DFT results

According to HSE, PdPtZn$_{10}$ in C2/m has a cell volume V (24 atoms) of 345.8 Å³ and a volume per atom of 14.41 Å³.
According to r²SCAN, Ba$_2$Pd$_6$GaSb in R$\bar{3}$m has a conventional cell volume (hexagonal axes) of 703.2 Å³ and a number of atoms in the cell of 30.